{"compound": "MgHfZr", "space_group": "I4mm", "method": "r²SCAN", "energy above hull (E_hull) [meV/atom]": 28, "cohesive energy (E_coh) [eV atom⁻¹]": 4.58, "DOS at EF [per eV per atom]": 0.55, "γ_band [mJ/(mol K²)]": 3.90, "density [g cm⁻³]": 7.07, "ΔEf with SOC [eV atom⁻¹]": 0.009}
{"compound": "Cr3Si", "space_group": "Fm-3m", "system": "in the Co3Si lattice", "method": "PBEsol+DMFT", "Sommerfeld coefficient [mJ/(mol K²)]": 12.672}
{"compound": "TaNi5Al4", "space_group": "P4/mmm", "method": "r²SCAN", "energy above hull (E_hull) [meV/atom]": 23, "cohesive energy (E_coh) [eV atom⁻¹]": 5.14, "DOS at EF [per eV per atom]": 0.54, "γ_band [mJ/(mol K²)]": 12.7, "density [g cm⁻³]": 7.94, "ΔEf with SOC [eV atom⁻¹]": -0.577}
{"compound": "HfAgB", "space_group": "Cmcm", "method": "r²SCAN", "energy above hull (E_hull) [meV/atom]": 44, "cohesive energy (E_coh) [eV atom⁻¹]": 5.67, "DOS at EF [per eV per atom]": 0.26, "γ_band [mJ/(mol K²)]": 1.83, "density [g cm⁻³]": 11.74, "ΔEf with SOC [eV atom⁻¹]": -0.528}
{"compound": "RaTeSe2", "space_group": "Pm", "method": "r²SCAN+rVV10", "energy above hull (E_hull) [meV/atom]": 1, "cohesive energy (E_coh) [eV atom⁻¹]": 3.59, "DOS at EF [per eV per atom]": 0.05, "γ_band [mJ/(mol K²)]": 0.52, "density [g cm⁻³]": 6.45, "ΔEf with SOC [eV atom⁻¹]": -1.192}
{"compound": "ordered Mg0.5Zn0.5Zr3", "space_group": "Pm-3", "method": "r²SCAN", "energy above hull (E_hull) [meV/atom]": 90, "cohesive energy (E_coh) [eV atom⁻¹]": 4.66, "DOS at EF [per eV per atom]": 1.07, "γ_band [mJ/(mol K²)]": 10.08, "density [g cm⁻³]": 6.12}
{"compound": "MoW3", "space_group": "Immm", "method": "PBEsol+DMFT", "Sommerfeld coefficient [mJ/(mol K²)]": 4.580}
{"compound": "Ga3PAs2", "space_group": "Imm2", "method": "PET-OMAD-S (machine-learned potential)", "frequency of the lowest Γ-point optical mode (negative values denote imaginary frequencies) [cm-1]": 71.31, "directionally averaged linear coefficient of thermal expansion (CTE) at 300 K [ppm/°C]": 5.354, "Grüneisen parameter at 300 K": 0.635, "constant-pressure heat capacity at 300 K [J/(mol K)]": 137.76, "298.15 K entropy [J/(mol K)]": 189.90}
{"compound": "Zr2PdGa", "space_group": "Amm2", "method": "r²SCAN", "energy above hull (E_hull) [meV/atom]": 65, "cohesive energy (E_coh) [eV atom⁻¹]": 5.22, "DOS at EF [per eV per atom]": 0.84, "γ_band [mJ/(mol K²)]": 7.92, "density [g cm⁻³]": 7.79}
{"compound": "Cr3Si-type V3As", "method": "PBEsol+DMFT", "Sommerfeld coefficient [mJ/(mol K²)]": 4.840}
{"compound": "ZrPd15Sn4", "space_group": "P4/mmm", "method": "r²SCAN", "energy above hull (E_hull) [meV/atom]": 0.0, "cohesive energy (E_coh) [eV atom⁻¹]": 4.59, "DOS at EF [per eV per atom]": 0.20, "γ_band [mJ/(mol K²)]": 9.2, "density [g cm⁻³]": 11.21, "ΔEf with SOC [eV atom⁻¹]": -0.570}
{"compound": "NiMnNp2S5", "space_group": "Cmc21", "method": "r²SCAN", "energy above hull (E_hull) [meV/atom]": 53, "cohesive energy (E_coh) [eV atom⁻¹]": 5.01, "DOS at EF [per eV per atom]": 0.30, "γ_band [mJ/(mol K²)]": 6.30, "density [g cm⁻³]": 7.12, "ΔEf with SOC [eV atom⁻¹]": -1.465}